Computed values

PBE predicts that the calcium zinc phosphide CaZn$_2$P$_2$ [P-3m1] has a volume of the unit cell (5 atoms) of 96.80 Å³ and a volume per atom of 19.36 Å³.
PET-MAD-S 1.6 (machine-learned potential) predicts that the rubidium barium cadmium selenide Rb$_2$BaCd$_2$Se$_4$ [C2/m] has a volume of the unit cell (Z = 2) of 611.9 Å³ and a volume per atom of 34.00 Å³.
OFR2 predicts that intermetallic CaYIr$_4$ [F-43m] has a volume of the unit cell of 422.5 Å³, a number of formula units Z of 4 and a volume per atom of 17.61 Å³.
PBEsol gives the nickel magnesium arsenide NiMgAs [F-43m] a volume of the unit cell (12 atoms) of 187.5 Å³ and a volume per atom of 15.62 Å³.
PBE predicts that the tin oxide Sn$_6$O [P-31c] has a volume of the unit cell of 353.1 Å³, a number of formula units Z of 2 and a volume per atom of 25.22 Å³.
GFN1-xTB (tight binding) predicts that Ga3AlP3Sb [Pmm2] has a volume of the unit cell of 188.5 Å³ and a number of atoms in the cell of 8.
PBE gives KRbMg$_4$As$_2$S$_2$ [C222] a volume of the unit cell of 610.9 Å³ and a number of formula units Z of 2.
PET-OMAD-S (machine-learned potential) predicts that the gallium aluminum antimonide Ga$_2$AlSb$_3$ [I-4m2] has a volume of the unit cell (12 atoms) of 344.6 Å³.
r2SCAN gives monoclinic BaBiO$_3$ [C2/m] a volume of the unit cell of 331.4 Å³ and a number of atoms in the cell of 20.
r2SCAN gives the iron gallium nitride FeGaN$_2$ [I-42d] a volume of the unit cell of 181.1 Å³, a number of formula units Z of 4 and a volume per atom of 11.32 Å³.
r2SCAN gives YZrF7 [P21/m] a volume of the unit cell of 280.1 Å³ and a number of formula units Z of 2.
r2SCAN gives intermetallic Hf$_3$Ti$_2$Pt$_3$ [P6$_3$/mcm] a volume of the unit cell (16 atoms) of 287.8 Å³.